We ran r2SCAN+U on Mn2TiO4 [P4322] and found that its net magnetic moment is 0.00 μB/formula unit.

When Cu2MnGa [Fm-3m] is calculated with r2SCAN, the net magnetic moment is 3.89 μB/formula unit.